First-principles data

Task: estimate the B3PW91 result for InCdRbBr$_6$ (space group P312, trigonal).
Answer: conventional cell volume (9 atoms) 346.9 Å³

Task: estimate the r2SCANh result for huanzalaite (magnesium tungstate).
Answer: conventional cell volume 130.1 Å³ and number of atoms in the cell 12

Task: estimate the r2SCAN result for CuZnP2O7 (space group P21/c).
Answer: conventional cell volume 477.4 Å³ and number of atoms in the cell 44

Task: estimate the HISS result for Ti2CoAl5 (space group C2/m).
Answer: conventional cell volume (16 atoms) 237.5 Å³ and volume per atom 14.84 Å³

Task: estimate the r2SCAN+rVV10 result for LaFeO$_3$ (lanthanum ferrite) (space group P4mm, tetragonal).
Answer: conventional cell volume 59.69 Å³ and number of atoms in the cell 5

Q: What does r2SCAN give for Ta$_2$ScO$_6$ (space group P321, trigonal)?
A: The conventional cell volume is 311.3 Å³ and the number of formula units Z is 3.

Q: What does PBEsol give for K$_2$PdF$_4$ (potassium tetrafluoropalladate(II)) (space group I4/mmm, tetragonal)?
A: The conventional cell volume is 236.3 Å³, the number of formula units Z is 2 and the volume per atom is 16.88 Å³.

Q: What does LC-ωPBE give for SnSrBa$_2$O (space group P4/mmm, tetragonal)?
A: The conventional cell volume is 153.2 Å³ and the number of formula units Z is 1.

Q: What does SevenNet-l3i5 (machine-learned potential) give for NbMnCoIn (space group F-43m)?
A: The conventional cell volume is 236.1 Å³ and the number of atoms in the cell is 16.

Q: What does r2SCAN give for defect chalcopyrite mercury thiogallate (space group I$\bar{4}$, tetragonal)?
A: The conventional cell volume (Z = 2) is 320.2 Å³ and the volume per atom is 22.87 Å³.

Q: What does SevenNet-0 (machine-learned potential) give for PtIrSi$_2$ (space group P2$_1$/m, monoclinic)?
A: The conventional cell volume (Z = 2) is 120.3 Å³.

Q: What does LDA give for HfPdCuIn (space group F-43m)?
A: The conventional cell volume is 256.2 Å³, the number of formula units Z is 4 and the volume per atom is 16.01 Å³.

Task: estimate the PBEsol+U result for wurtzite cadmium oxide.
Answer: conventional cell volume 65.17 Å³, number of atoms in the cell 4 and volume per atom 16.29 Å³

Task: estimate the HSE06 result for CaPb4Se5 (space group I4/m).
Answer: conventional cell volume (Z = 2) 576.9 Å³

Q: What does MACE-MPA-0 (machine-learned potential) give for AuCaSrAs (space group F$\bar{4}$3m, cubic)?
A: The conventional cell volume (16 atoms) is 419.2 Å³ and the volume per atom is 26.20 Å³.

Q: What does SG4 give for Al$_3$Ga$_3$As$_2$Sb$_4$ (space group P3m1, trigonal)?
A: The conventional cell volume (Z = 1) is 321.5 Å³.